DFT results

formula, symmetry, case, functional, result
Ca₃InAl, Cmcm, -, r²SCAN, Fermi-level density of states 0.46 per eV per atom
orthorhombic AIS, -, "Hᵢ, at the allowed chemical potentials that minimize its formation energy", r2SCAN with HSE06 band edges, "formation energy (charge +1, Fermi level at VBM) 0.18 eV; formation energy (charge 0, Fermi level at VBM) 1.76 eV; formation energy (charge -1, Fermi level at VBM) 3.45 eV"
NbAg₂, P6/mmm, -, PBEsol+DMFT, largest paramagnetic-state d-shell local moment at long times 0.134 Bohr magnetons; maximum instantaneous local moment of a d shell 1.800 Bohr magnetons; quasiparticle mass enhancement 1/Z 1.150
La₃Ga₁₁, Immm, -, r²SCAN, Fermi-level density of states 0.27 per eV per atom